Computed values

formula; space group; case; functional; remark; result; measured
La3PN; P21/m; -; r2SCAN+rVV10; -; "N 2p electron count per atom (filled states) 3.8; N 2p-band center vs. EF (occupied states) -2.82 eV"; -
CuCl2; -; sheet, +2.4% uniaxial strain in its plane, at right angles to a shortest lattice vector, other dimensions held; r2SCAN meta-GGA; -; "maximum site-projected spin moment 0.550 μ_B; E_strain 0.313 meV atom⁻¹; uniaxial stress (tension positive) 0.280 N/m"; -
monoclinic C2H10Cl2N2; P21/c; -; r2SCAN+rVV10; -; average electron effective mass 0.77 m_e; -
Ge5O6; F-43m; -; r2SCAN meta-GGA; -; magnetization M 0.0 μ_B/atom; -
rhombohedral SnTa3C2S2; R-3m; -; r2SCAN meta-GGA; -; magnetization M 0.0 μ_B/atom; -
MnSi2; I4/mmm; -; r2SCAN+rVV10; -; atomic volume 12 A^3/atom; -
cubic Zn6PtRhSr2; Fm-3m; -; r2SCAN meta-GGA; -; "absorptive part of the interband relative permittivity at 3 eV 12; absorptive part of the interband relative permittivity at 5 eV 6.4"; -
monoclinic ScBr3; C2/m; -; HSE06 hybrid DFT; -; "computed smallest direct gap 4.05 eV; computed energy gap including spin-orbit interaction 3.90 eV; computed minimum direct band gap with spin-orbit coupling 4.00 eV"; ScBr3 (R-3): optical gap = 3.5 eV (p to d band edge, approximate, optical absorption)
Sr3BiO6; R-3; -; r2SCAN meta-GGA; -; "modulus of the oxygen nuclear quadrupole coupling e²Qq/h 3.84 MHz; highest nuclear quadrupole resonance frequency of oxygen 1.10 MHz"; -
monoclinic PdNi2F8; C2/m; -; r2SCAN+U; -; "Ni 3d electron count per atom (filled states) 8.1; occupied Ni 3d band centre relative to the VBM -1.85 eV; Pd 4d electron count per atom (filled states) 7.6; occupied Pd 4d band centre relative to the VBM -3.48 eV; F 2p electron count per atom (filled states) 5.6; occupied F 2p band centre relative to the VBM -2.95 eV"; -
triclinic Pd13Ge2; P-1; -; r2SCAN meta-GGA; -; "intraband plasma frequency 3.69 eV; Fermi-surface rms average of vF 3.46 ×10⁵ m/s; electrical resistivity times electron MFP 14.4 ×10⁻¹⁶ Ω m²; minimum unscreened plasma frequency 3.36 eV; largest principal value of ωp 3.95 eV; ρλ product along the best axis 12.7 ×10⁻¹⁶ Ω m²"; -
CsRbAuF6; Cm; -; OFR2; doubtful: the average over energy may be far from the value at the Fermi level itself, and can even change the other way; D(E) averaged from about 0.2 eV below to about 0.2 eV above EF 0.595 states/eV per atom; -
tetragonal PtNi4Ca2As3; P-4m2; -; r2SCAN meta-GGA; -; "average Ca Bader charge 1.41 e; average Ni Bader charge -0.07 e; average Pt Bader charge -0.81 e; average As Bader charge -0.58 e"; -
rhombohedral FeLiO3; R-3; -; HSE06 hybrid DFT; -; computed bandgap 2.6 eV; -
LiSnCl3; Pm; -; HSE06 hybrid DFT; -; formation energy per atom -1.4 eV per atom; -
γ′-Co3Ti; -; -1.5% biaxial strain in the (001) plane; r2SCAN meta-GGA; doubtful; wavenumber of the lowest-lying optical phonon at the Brillouin zone centre (negative if imaginary) 187.0 cm^-1; -